tetragonal AsCrNi6 [P4/mmm], constrained to the CrNi6Sb lattice by r2SCAN (remark: doubtful) → magnetization M 0.79 μ_B/atom